Simulation summary

PET-MAD-S 1.6 (machine-learned potential) gives alpha-scandium a conventional cell volume (2 atoms) of 50.47 Å³ and a volume per atom of 25.23 Å³.
MACE-MPA-0 (machine-learned potential) predicts that Na3LiC2O6 (space group Cm) has a volume of the conventional unit cell of 297.9 Å³, a number of formula units Z of 2 and a volume per atom of 12.41 Å³.
r²SCAN gives VPbO2 (space group R-3m) a conventional cell volume (hexagonal axes, Z = 3) of 174.0 Å³.
r2SCAN+D3(BJ) predicts that C8H5ClN4 (space group P-1) has a cell volume of 396.0 Å³ and a number of atoms in the cell of 36.
r2SCAN+D3(BJ) gives fcc strontium a conventional cell volume of 221.6 Å³ and a number of atoms in the cell of 4.
B3LYP gives Ag2PdO2 (space group Immm) a cell volume V of 150.7 Å³ and a number of atoms in the cell of 10.
GGA-PBEsol gives Fr6Te2SeS (space group P3) a unit cell volume of 473.0 Å³ and a number of formula units Z of 1.
rev-vdW-DF2 gives spinel CdIn2O4 (space group Fd-3m) a unit cell volume of 791.8 Å³, a number of atoms in the cell of 56 and a volume per atom of 14.14 Å³.
r2SCAN+rVV10 predicts that Pb2TeCl2 (space group Pnma) has a unit cell volume (Z = 4) of 627.8 Å³.
GGA-PBEsol gives PdPtB (space group P2/m) a unit cell volume (6 atoms) of 75.91 Å³.
r²SCAN predicts that YZnSnH (space group P3m1) has a conventional cell volume (4 atoms) of 71.88 Å³.
r²SCAN gives GaAlP2 (space group P3m1) a unit-cell volume of 81.72 Å³ and a number of formula units Z of 1.
PET-OMat-S (machine-learned potential) gives BaSrMgS2I2 (space group Cmcm) a cell volume V of 882.3 Å³ and a number of formula units Z of 4.
GGA-PBE gives famatinite Cu3SbS4 (space group I-42m) a volume of the unit cell of 319.5 Å³ and a number of atoms in the cell of 16.
r²SCAN gives Ti2Ru3Al (space group Cmmm) a unit cell volume (Z = 2) of 168.1 Å³.
r²SCAN predicts that Y2Ir5B4 (space group P4/mmm) has a conventional cell volume of 153.3 Å³ and a number of atoms in the cell of 11.